{"formula": "SnPt2MgSr", "sg": "I-4m2", "xc": "r2SCAN meta-GGA", "B_0 [GPa]": 91}
{"formula": "GaB2P3", "sg": "Imm2", "xc": "DFT (PBEsol)", "m_e* [m0]": 0.32}
{"formula": "delafossite PdCoO2", "sg": "R-3m", "case": "-1% uniaxial strain along [0001]", "xc": "r2SCAN+SOC", "N(E) within ~0.2 eV of E_F [states/eV per atom]": 0.118}
{"formula": "(110)-oriented InCuSiS4 surface", "sg": "I-4", "case": "terminated by S over CuIn, from the bulk band edges", "xc": "r2SCAN meta-GGA", "surface electron affinity χ [eV]": 4.55}
{"formula": "(01-15)-oriented delafossite AgYbO2 surface", "case": "terminated by half a layer of Ag over O", "xc": "r2SCAN meta-GGA", "surface energy γ [J m-2]": 1.03}
{"formula": "In0.5Al0.5As0.125P0.875/AlAs on GaAs(001)", "xc": "HSE06 + spin-orbit coupling", "conduction-band offset (AlAs minus In0.5Al0.5As0.125P0.875) [eV]": -0.073, "valence-band offset (In0.5Al0.5As0.125P0.875 minus AlAs) [eV]": -0.111, "computed band gap E_g of In0.5Al0.5As0.125P0.875 [eV]": 2.156, "computed band gap E_g of AlAs [eV]": 1.971}
{"formula": "ordered AgAlTe0.5Se1.5", "sg": "C2", "xc": "r2SCAN+rVV10", "valence-band separation E_v1 − E_v2 [eV]": 0.15}
{"formula": "CaPdAu", "sg": "Imma", "case": "on the lattice of CaPdCu", "xc": "r2SCAN meta-GGA", "N(E) within ~0.2 eV of E_F [states/eV per atom]": 0.251}